Computed values

Within r²SCAN with HSE06 band edges, tetragonal Sc₂TeO₆ in P4₂/mnm is found to have a p type limit above valence band of 1.38 eV and a n type limit below conduction band of 1.00 eV. triclinic BaSi₇P₁₀ in P1 was studied in r²SCAN with HSE06 band edges, where its p type limit above valence band equals 0.08 eV and its n type limit below conduction band equals -0.66 eV. tetragonal YAgTe₂ in P4̄2₁m was studied in r²SCAN+rVV10 with HSE06 band edges, where its p type limit above valence band equals -0.14 eV and its n type limit below conduction band equals 0.58 eV. Within r²SCAN with HSE06 band edges, Cu2MgSiTeSe3 in Cm is found to have a p type limit above valence band of -0.14 eV and a n type limit below conduction band of 1.19 eV. Within r²SCAN with HSE06 band edges, monoclinic Au₃SnP₇ in P2₁/m is found to have a p type limit above valence band of -0.68 eV and a n type limit below conduction band of -0.33 eV. Within r²SCAN+rVV10 with HSE06 band edges, BaYCuTe3 in Cmcm is found to have a p type limit above valence band of -0.37 eV and a n type limit below conduction band of 0.32 eV. monoclinic KAgHfTe₂Se in P2₁/m was studied in r²SCAN+rVV10 with HSE06 band edges (remark: only lower bounds), where its p type limit above valence band equals -0.97 eV and its n type limit below conduction band equals -0.08 eV. Within r²SCAN+rVV10 with HSE06 band edges, monoclinic La₄N₂Se₃ in C2/c is found to have a p type limit above valence band of 0.84 eV and a n type limit below conduction band of -0.80 eV. tetragonal CuMg₂GaS₄ in I4̄2m was studied in r²SCAN with HSE06 band edges, where its p type limit above valence band equals 0.73 eV and its n type limit below conduction band equals 0.83 eV. Within r²SCAN with HSE06 band edges, tetragonal K₂SrP₄O₁₂ in I4̄ (remark: only lower bounds) is found to have a p type limit above valence band of 1.78 eV and a n type limit below conduction band of 2.60 eV.